Simulation summary

Formula	Space group	Method	Result
C₄Cs₃F₄O₁₂Pb₅PoRb	#160	HSE06	calculated direct band gap 2.79 eV
olivine-type GeLiO₄Sc	-	HSE06	calculated direct band gap 6.00 eV; calculated energy gap including spin-orbit interaction 6.00 eV; ρ_calc 3.95 g/cm3; energy relative to competing phases 10 meV/atom
B₃F₃H₃N₃	#167	HSE06	calculated direct band gap 7.03 eV; calculated energy gap including spin-orbit interaction 7.00 eV
AgCl₅V	#15	HSE06	calculated direct band gap 2.14 eV; ρ_calc 2.01 g/cm3; energy relative to competing phases 32 meV/atom